First-principles data

When B2S4W (P6_3/mmc) is calculated with MPB, on r2SCAN+rVV10 with the gap of HSE06, the least pitch of two waveguides at 1310 nm is 1012 nm.